DFT results

At the r²SCAN level, AlInSr3O6 (R-3c) shows a mean Bader effective charge Q_B of Sr of 1.59 e, a mean Bader effective charge Q_B of In of 1.81 e, a mean Bader effective charge Q_B of Al of 2.56 e and a mean Bader effective charge Q_B of O of -1.52 e.

At the r²SCAN level, RhTi6Te2 (P-62m) shows a spectral width of the hyperbolic regime of 0.00 eV and an average interband contribution to Im(ε) in the 800–2500 nm range of 42.

According to r²SCAN, Zr4SrSe8 (R-3m) has a resistivity ρ at 300 K of 110.0 micro-ohm cm.

At the HSE06 level, CuSr2O3 (Immm) (uniaxial strain ∥ [001]: -2%) shows a DOS within ~0.2 eV of E_F of 0.085 states/eV per atom, a ΔE vs. the undeformed cell of 3.195 meV per atom and a uniaxial normal stress (compression negative) of -3.651 GPa.

At the r²SCAN level, Pd3Sb2S2 (I213) shows a mean Bader effective charge Q_B of Pd of -0.06 e, a mean Bader effective charge Q_B of Sb of 0.57 e and a mean Bader effective charge Q_B of S of -0.49 e.

According to DD-RSH-CAM, MgRbH2F (P4/mmm) has a calculated smallest valence-to-conduction band gap at the same k-point of 6.831 eV.

At the r²SCAN+rVV10 with HSE06 band edges level, a N atom occupying a Se lattice site (N_Se) in Ga7Se10 (R32) (site (0.06, 0.86, 0.13), multiplicity 18, Wyckoff letter f) shows a (+1/0) CTL above the VBM of 0.57 eV, a (+1/0) CTL below the CBM of 1.98 eV, a (0/−1) CTL above the VBM of 0.62 eV and a (0/−1) CTL below the CBM of 1.93 eV.

According to r²SCAN, Ni10TiB3 (Fm-3m) has a N(E_F) of 0.48 per eV per atom.

According to r²SCAN+U, NbTi3O8 (P2/m) has an elastic constant C11 of 291 GPa, an elastic constant C12 of 154 GPa, an elastic constant C13 of 204 GPa, an elastic constant C22 of 358 GPa, an elastic constant C23 of 146 GPa and an elastic constant C33 of 297 GPa.

At the HSE06 level, ZrBa3S5 (I4/mcm) shows a calculated E_g (direct) of 2.34 eV and a calculated electronic band gap E_g with SOC included of 2.34 eV.

According to r²SCAN+U, LaFe3(BO3)4 (R32) has an rms vibrational amplitude of lanthanum along a single axis at T = 0 K of 0.037 angstrom, an rms vibrational amplitude of iron along a single axis at T = 0 K of 0.039 angstrom, an rms vibrational amplitude of boron along a single axis at T = 0 K of 0.052 angstrom and an rms vibrational amplitude of oxygen along a single axis at T = 0 K of 0.057 angstrom.

At the r²SCAN level, LaCoSi2 (R-3m) shows a d_NN(Co–Si) of 2.33 angstrom and a d_NN(La–Si) of 3.10 angstrom.

At the HSE06 level, PaCCl (C2/m) shows a calculated band-gap energy of 0.67 eV.

At the r²SCAN level, KAsClF3 (P-1) shows a Pugh's ratio B/G of 2.12, a P-wave velocity V_P of 3.14 km/s, a sound velocity v_T (shear mode) of 1.69 km/s, an average elastic wave velocity v_m of 1.89 km/s, a Θ_D of 210 K and a minimum lattice thermal conductivity of 0.51 W/m-K.

According to HSE06, SnCoMg2 (P63/mmc) (uniaxial strain ∥ [11-20]: -1%) has a minimum optical phonon frequency ω_min at the Γ point (imaginary modes negative) of 85.08 cm^-1.

According to HSE06 + SOC, mobile holes (h⁺) in InSeS (P21/c) has a thermopower at 900 K for a doping level of 1e+18 cm⁻³ of 730 μV K⁻¹, a thermopower at 900 K for a doping level of 1e+19 cm⁻³ of 532 μV K⁻¹, a thermopower at 900 K for a doping level of 1e+20 cm⁻³ of 336 μV K⁻¹ and a thermopower at 900 K for a doping level of 1e+21 cm⁻³ of 158 μV K⁻¹.

At the HSE06+BSE level, CsC2O2 (C2/m) (+2.4% uniaxial strain along [010]) shows an exciton binding energy (lowest direct state) of 2.932 eV.

According to r²SCAN, LiScP2O7 (P21) has an electron effective mass along the b axis of 4.7 m_e, a m_e* along [101] of 5.6 m_e and an effective mass m_n* for electrons 20° away from [10−1] of 7.2 m_e.

According to r²SCAN+rVV10, Pm-3m LaMg(100) on Ibam SiS2(010) has a d_min (film–substrate) of 2.48 angstrom and an interface dipole of -2.58 eV.

According to r²SCAN + SOC, PtZrGe (Pnma) (remark: The undoped crystal's own electrons and holes change the coefficient by 10 μV/K or more up to 10²⁰ per cm³ at 300 K, up to 10²¹ at 600 K and up to 10²¹ at 900 K, and the second set's often at heavier doping and lower temperature too. Those values, of which some even have their sign reversed, hang on the overlap, and on giving electrons and holes the same relaxation time. HSE06 gives these bands no gap) has an intrinsic electrical conductivity in the a direction divided by the relaxation time at 300 K of 13 ×10¹⁸ per Ω m s, an intrinsic electrical conductivity in the a direction divided by the relaxation time at 600 K of 15 ×10¹⁸ per Ω m s, an intrinsic electrical conductivity in the a direction divided by the relaxation time at 900 K of 19 ×10¹⁸ per Ω m s, a ratio of b-axis electrical conductivity to relaxation time at 300 K without doping of 20 ×10¹⁸ per Ω m s, a ratio of b-axis electrical conductivity to relaxation time at 600 K without doping of 27 ×10¹⁸ per Ω m s and a ratio of b-axis electrical conductivity to relaxation time at 900 K without doping of 35 ×10¹⁸ per Ω m s.

At the r²SCAN+rVV10 level, the (112) surface of Li2GeTe3 (Cmc21) shows a γ_surf of 0.37 J/m².

According to r²SCAN with HSE06 band edges, an Al atom occupying a Ge lattice site (Al_Ge) in Mg2GeO4 (Imma) (remark: further charges may be stable) has a number of unpaired spins in charge state 0 of 1 and a number of unpaired spins in charge state -1 of 0.00.

According to HSE06, ordered SnSe0.5Te0.5 (Cm) (ε = +1% along [100], all other strain components zero) has a calculated band-gap energy of 0.65 eV.

At the isotropic Eliashberg theory in r²SCAN level, PdCa3Si3 (C2/m) (spin-orbit: if heavy) shows a r2SCAN-based isotropic Migdal–Eliashberg critical temperature corrected for spin-orbit interaction where applicable of 0.0 K.